First-principles data

compound	space group	functional	Sommerfeld coefficient γ [mJ/(mol K²)]
Ti3Mo2Co	P4/mmm	PBEsol+DMFT	19.854